We ran DFT-r2SCAN on monoclinic Os2TlKO8 in C2/m and found that its hull distance is 80 meV per atom, its energy of cohesion is 4.64 eV per atom, its mass per unit volume is 4.67 g/cm3 and its ΔHf (incl. SOC) is -1.132 eV per atom. We ran DFT-r2SCAN on rhombohedral VTa3 in R-3m and found that its mass per unit volume is 14.31 g/cm3, its energy relative to the most stable decomposition products is 100 meV per atom, its energy of cohesion is 7.09 eV per atom and its electronic DOS g(EF) is 0.86 per eV per atom. We ran DFT-HSE06 on orthorhombic BaTe2O6 in Cmcm and found that its calculated direct band gap is 3.98 eV, its calculated band gap including spin-orbit coupling is 3.33 eV and its calculated smallest same-k valence-to-conduction gap with SOC is 3.99 eV. When HfGeTe4 in Cmc21 is calculated with r²SCAN+rVV10 and r²SCAN (remark: signs depend on the cell's orientation), the piezoelectric coefficient d15 is 5.2 pC/N, the piezoelectric coefficient d24 is 13.6 pC/N, the piezoelectric coefficient d31 is -2.7 pC/N, the piezoelectric coefficient d32 is 8.4 pC/N and the piezoelectric coefficient d33 is 1.9 pC/N. When amorphous Ge50Te30Se20 is calculated with r²SCAN+rVV10 (remark: a learned potential made the glass; this method failed its lab check; its conductivities tend to be low), the harmonic (Allen-Feldman) thermal conductivity at 100 K is 0.170 W/(m·K), the harmonic (Allen-Feldman) thermal conductivity at 150 K is 0.180 W/(m·K), the harmonic (Allen-Feldman) thermal conductivity at 200 K is 0.184 W/(m·K), the harmonic (Allen-Feldman) thermal conductivity at 250 K is 0.186 W/(m·K), the harmonic (Allen-Feldman) thermal conductivity at 400 K is 0.188 W/(m·K) and the harmonic (Allen-Feldman) thermal conductivity at 500 K is 0.189 W/(m·K). When rhombohedral SnGe3O6 in R3 (at 1.5 gigapascals) is calculated with r²SCAN+rVV10, the a-axis length is 5.018 Å, the unit cell dimension c is 18.75 Å, the mass per unit volume is 5.270 g/cm3, the avg. NN distance rNN is 1.928 Å, the minimum distance from Ge to its nearest neighbors is 1.898 Å and the maximum first-shell bond length around germanium is 1.972 Å. We ran DFT (LDA) on a (001) slab of cubic yttrium hypocarbide (Y2C) in Fd-3m (thickness t = 10.2 Å) and found that its density of states within about 0.2 eV of the Fermi energy is 0.909 states/eV per atom. When orthorhombic strontium acetylide (SrC2) in Immm is calculated with r²SCAN shifted to the HSE06 gap, the refractive index along the a axis at 589 nm is 1.80, the nb(589 nm) is 2.12 and the refractive index for 589 nm light polarised parallel to the c-axis is 1.81. When Fe incorporated on the Ce sublattice in cubic CeO2 is calculated with r²SCAN with HSE06 band edges (remark: further charges may be stable), the (+4/+3) level relative to the valence band maximum is 0.58 eV, the (+4/+3) level's depth below the conduction band minimum is 2.93 eV, the (+3/+1) level relative to the valence band maximum is 1.12 eV, the (+3/+1) level's depth below the conduction band minimum is 2.39 eV, the (+1/0) level relative to the valence band maximum is 1.16 eV and the (+1/0) level's depth below the conduction band minimum is 2.35 eV. We ran DFT-r2SCAN on the (111) surface of LiBiS2 in Fdd2 and found that its surface formation energy is 0.33 J/m2. We ran r²SCAN+U on cubic MoWBaNaO6 in F-43m and found that its maximum local magnetic moment is 1.60 μB, its μ_0M_s is 0.00 T and its energy by which FM order is favored over the best competing order is -98 meV per magnetic atom. When hexagonal NbNi2Si in P6_3/mmc is calculated with DFT-r2SCAN, the maximum local magnetic moment is 0.44 μB, the μ_0M_s is 0.29 T, the abs(P(EF)) is 32 % and the energy by which FM order is favored over the best competing order is 7 meV per magnetic atom. We ran r²SCAN with HSE06 band edges on a fluorine interstitial (F_i) in monoclinic Sr3B6O11F2 in P2_1 (at the defect's most favorable μ limit) and found that its ΔHf (EF = E_VBM + Eg/2) is 0.38 eV. We ran DFT-HSE06 on CaPtInSn in Cmc21 (at 2 GPa) and found that its density of states within about 0.2 eV of the Fermi energy is 0.237 states/eV per atom. When Mg2Pt9Ru in P4/mmm is calculated with rev-vdW-DF2, the density of states within about 0.4 eV of the Fermi energy is 0.992 states/eV per atom. When a sulfur vacancy (V_S) in monoclinic PtP2S6 in C2 (Wyck. 4c, x/a = 0.24, y/b = 0.84, z/c = 0.24) is calculated with r²SCAN+rVV10 with HSE06 band edges (remark: further charges may be stable), the ZPL (h⁺ capture at q = -1) is 1.20 eV, the Franck-Condon shift dFC for capture of a hole by a center of charge -1 is 0.19 eV, the mean energy of the phonons coupled to hole capture by a centre of charge -1 is 32 meV, the S (Huang–Rhys, lower bound) for h⁺ capture at q = -1 is 5.8, the classical hole capture barrier (q = -1) is 1.38 eV and the peak photon energy emitted if hole capture by the -1 charge state is radiative is 1.01 eV. When tetragonal Ga2Al2Co2Mn in P4mm (superlattice period 1 + 1) is calculated with DFT (LDA), the net spin moment is 0.19 μ_B/atom. When Li2FeSnO4 in C2/c is calculated with r²SCAN+U, the net spin moment is 0.00 μ_B/atom. We ran PBEsol+DMFT on trigonal Rh2MgCaGe2 in P-3m1 and found that its largest paramagnetic-state d-shell local moment at long times is 0.052 μB, its largest instantaneous d-shell magnetic moment is 1.103 μB and its quasiparticle mass enhancement is 1.062. When orthorhombic V2TaC in Cmcm is calculated with DFT-r2SCAN, the density of states at the Fermi level with spin-orbit coupling is 0.37 per eV per atom and the spin-orbit-corrected cohesive energy E_coh is 6.54 eV per atom. When monoclinic ULa2Ba3As6 in C2/m is calculated with r²SCAN+rVV10, the formation energy from the elements is -1.42 eV per atom. We ran r²SCAN with HSE06 band edges on a fluorine antisite on the nitrogen site (F_N) in orthorhombic NH4CsF2 in Pnma (in equilibrium with the host's decomposition products) (remark: further charges may be stable) and found that its ΔEf(q = +2) with the Fermi energy at the VBM is -6.91 eV. When triclinic C32H28Ag2F2N2O4 in P-1 is calculated with r²SCAN+rVV10, the ΔE(VB1–VB2) is 0.30 eV. When cubic Zn3BeS4 in P-43m (uniaxial [001] strain of -0.8%) is calculated with DFT-r2SCAN (remark: without LO-TO splitting), the highest optical phonon frequency at Γ is 492 cm^-1. When Rb2CaGeBr6 in Fm-3m is calculated with r²SCAN+rVV10, the Br NQR frequency ν_NQR (highest line) is 62.1 MHz. We ran HSE06 with spin–orbit coupling on hole carriers in beta-strontium imide and found that its maximum PF/τ at 300 K is 12 ×10¹⁰ W/(m K² s), its maximum PF/τ at 600 K is 38 ×10¹⁰ W/(m K² s) and its maximum PF/τ at 900 K is 61 ×10¹⁰ W/(m K² s). When monoclinic Bi3Ca8Sb3 in C2 (300 K) is calculated with r²SCAN+rVV10, the 50% quantile of the κL-weighted phonon frequency distribution is 30 cm^-1 and the 90% quantile of the κL-weighted phonon frequency distribution is 71 cm^-1. Experiment gives SnS (orthorhombic) a refractive index of 3.6 (single crystal, infrared, extrapolated to zero wavelength, excluding lattice and free-carrier parts, infrared reflection). We ran DFT-r2SCAN on SnS in Cmc21 and found that its na is 3.406, its n (E ∥ b) is 3.403 and its n (E ∥ c) is 3.565. When orthorhombic Fe2MnB4 in Immm is calculated with DFT-r2SCAN, the volume per atom is 7.9 Å³/atom. We ran HSE06 with spin–orbit coupling on SbAs3Se6 in P21/m and found that its 600 K intrinsic carrier concentration is 1.1e+16 cm⁻³ and its 900 K intrinsic carrier concentration is 4.3e+17 cm⁻³. When rhombohedral CrTiC2 in R-3m is calculated with DFT-r2SCAN, the mass per unit volume is 5.45 g/cm3, the energy relative to the most stable decomposition products is 67 meV per atom, the energy of cohesion is 6.27 eV per atom and the electronic DOS g(EF) is 0.49 per eV per atom. We ran r²SCAN+rVV10 on Ge14Sb6Te80 glass (remark: a learned potential made the glass) and found that its mass density ρm is 5.598 g/cm3, its Young's modulus is 18.840 GPa, its average coordination number is 2.492, its average bond length d_avg is 2.771 Å and its ΔEf is 0.075 eV per atom.